Simulation summary

| Formula | Space group | Theory | Result |
|---|---|---|---|
| LaPtCrO₆ | P3̄1c | r²SCAN | volume of the conventional unit cell 233.3 Å³; number of formula units Z 2 |
| YRh₂Ge₂ | P4/nmm | r²SCAN | volume of the conventional unit cell 175.2 Å³; number of atoms in the cell 10 |
| wurtzite SnC | - | PBEsol | volume of the conventional unit cell (Z = 2) 63.63 Å³ |
| CaSO₂ | Aea2 | LDA | volume of the conventional unit cell 215.2 Å³; number of formula units Z 4 |